{"compound": "ScZnGa", "space_group": "P-6m2", "method": "r2SCAN meta-GGA", "spectral reflectance R(λ) at 450 nm [%]": 42, "spectral reflectance R(λ) at 550 nm [%]": 46, "spectral reflectance R(λ) at 633 nm [%]": 49, "spectral reflectance R(λ) at 650 nm [%]": 50}
{"compound": "Ag3Zn4Ga", "space_group": "P4/mmm", "method": "r2SCAN meta-GGA", "spectral reflectance R(λ) at 450 nm [%]": 80, "spectral reflectance R(λ) at 550 nm [%]": 85, "spectral reflectance R(λ) at 633 nm [%]": 85, "spectral reflectance R(λ) at 650 nm [%]": 85}
{"compound": "Zr2CoCu", "space_group": "P4/mmm", "method": "r2SCAN meta-GGA", "spectral reflectance R(λ) at 450 nm [%]": 40, "spectral reflectance R(λ) at 550 nm [%]": 43, "spectral reflectance R(λ) at 633 nm [%]": 47, "spectral reflectance R(λ) at 650 nm [%]": 48}
{"compound": "titanium monotelluride", "space_group": "P63/mmc", "method": "r2SCAN meta-GGA", "spectral reflectance R(λ) at 450 nm [%]": 31, "spectral reflectance R(λ) at 550 nm [%]": 32, "spectral reflectance R(λ) at 633 nm [%]": 33, "spectral reflectance R(λ) at 650 nm [%]": 34}
{"compound": "Sr2Pd3Ge2", "space_group": "C2/m", "method": "r2SCAN meta-GGA", "spectral reflectance R(λ) at 450 nm [%]": 42, "spectral reflectance R(λ) at 550 nm [%]": 46, "spectral reflectance R(λ) at 633 nm [%]": 49, "spectral reflectance R(λ) at 650 nm [%]": 50}
{"compound": "La3Cu2Ag", "space_group": "P-3m1", "method": "r2SCAN meta-GGA", "spectral reflectance R(λ) at 450 nm [%]": 46, "spectral reflectance R(λ) at 550 nm [%]": 50, "spectral reflectance R(λ) at 633 nm [%]": 51, "spectral reflectance R(λ) at 650 nm [%]": 52}
{"compound": "ScMg2Zn3", "space_group": "P4/mmm", "method": "r2SCAN meta-GGA", "spectral reflectance R(λ) at 450 nm [%]": 60, "spectral reflectance R(λ) at 550 nm [%]": 63, "spectral reflectance R(λ) at 633 nm [%]": 64, "spectral reflectance R(λ) at 650 nm [%]": 66}
{"compound": "Y4PdPSe2", "space_group": "P2/m", "method": "r2SCAN meta-GGA", "spectral reflectance R(λ) at 450 nm [%]": 34, "spectral reflectance R(λ) at 550 nm [%]": 28, "spectral reflectance R(λ) at 633 nm [%]": 19, "spectral reflectance R(λ) at 650 nm [%]": 20}
{"compound": "BaSrGaGe", "space_group": "Amm2", "method": "r2SCAN meta-GGA", "spectral reflectance R(λ) at 450 nm [%]": 40, "spectral reflectance R(λ) at 550 nm [%]": 42, "spectral reflectance R(λ) at 633 nm [%]": 42, "spectral reflectance R(λ) at 650 nm [%]": 42}
{"compound": "Pt2GaBi", "space_group": "P21/m", "method": "r2SCAN meta-GGA", "spectral reflectance R(λ) at 450 nm [%]": 55, "spectral reflectance R(λ) at 550 nm [%]": 59, "spectral reflectance R(λ) at 633 nm [%]": 63, "spectral reflectance R(λ) at 650 nm [%]": 65}
{"compound": "ErNi2Ge2", "space_group": "I4/mmm", "method": "r2SCAN meta-GGA", "spectral reflectance R(λ) at 450 nm [%]": 40, "spectral reflectance R(λ) at 550 nm [%]": 38, "spectral reflectance R(λ) at 633 nm [%]": 43, "spectral reflectance R(λ) at 650 nm [%]": 46}
{"compound": "V3Mo2Ru", "space_group": "P4/mmm", "method": "r2SCAN meta-GGA", "spectral reflectance R(λ) at 450 nm [%]": 59, "spectral reflectance R(λ) at 550 nm [%]": 61, "spectral reflectance R(λ) at 633 nm [%]": 63, "spectral reflectance R(λ) at 650 nm [%]": 63}